First-principles data

Q: What does r²SCAN give for Hf1 Ru3 Ti2 (P4/mmm)?
A: The mean Bader effective charge QB of Hf is 1.54 e, the mean Bader effective charge QB of Ti is 1.46 e and the mean Bader effective charge QB of Ru is -1.48 e.

Task: estimate the r²SCAN result for F8 Na2 U1 (I4/mmm).
Answer: energy above the ground-state hull 0.0 meV/atom, atomization energy per atom 4.68 eV/atom, D_calc 4.58 g/cm³ and formation energy per atom including spin-orbit coupling -3.376 eV/atom

Task: estimate the MACE-MPA-0 (machine-learned potential) result for Cu2 Ta1 (I4/mmm).
Answer: formation enthalpy 0.1 eV/atom

Q: What does r²SCAN give for Bi1 La1 O1 Zn1 (P4/nmm)?
A: The formation enthalpy is -1.8 eV/atom.

Q: What does HSE06 give for Hg(ClO4)2·6H2O (P-3m1)?
A: The calculated smallest direct gap is 5.64 eV, the calculated E_gap with SO coupling is 5.54 eV and the calculated direct band gap with SOC is 5.54 eV.

Task: estimate the r²SCAN result for RbZn2(BO3)Cl2 (R32).
Answer: formation enthalpy -2.0 eV/atom

Task: estimate the r²SCAN result for Ir1 Ni3 Sb8 (P2/m).
Answer: rigidity modulus 50.8 GPa, elastic modulus (E) 131 GPa, Poisson's ratio ν 0.29, D_calc 8.61 g/cm³, inverse volume compressibility 102 GPa and universal anisotropy 1.4

Task: estimate the HSE06 result for Ba1 Mg1 P1 Sb1 Sr1 (Cmc2_1).
Answer: calculated smallest direct gap 1.37 eV, calculated E_gap with SO coupling 1.11 eV and calculated direct band gap with SOC 1.27 eV

Task: estimate the r²SCAN result for orthorhombic Y2TiO5 (Pnma).
Answer: mean Bader basin volume V_Bader of Y 12.4 Å³, mean Bader basin volume V_Bader of Ti 7.6 Å³ and mean Bader basin volume V_Bader of O 14.9 Å³

Task: estimate the r²SCAN result for O8 Pb1 Zn7 (P3m1) ((0001) in-plane biaxial strain of +3%).
Answer: average electron effective mass 0.56 m₀

Q: What does r²SCAN give for Sn2 Zr1 (P6_222)?
A: The Zr 4d PDOS at EF (states/eV/Zr atom) is 0.83, the Sn 5s PDOS at EF (states/eV/Sn atom) is 0.027 and the Sn 5p PDOS at EF (states/eV/Sn atom) is 0.18.

Task: estimate the r2SCAN+rVV10 result for Ag3 Ge1 Sn2 Te6 (C2/m).
Answer: mean Bader effective charge QB of Ag 0.20 e, mean Bader effective charge QB of Sn 0.76 e, mean Bader effective charge QB of Ge 0.44 e and mean Bader effective charge QB of Te -0.43 e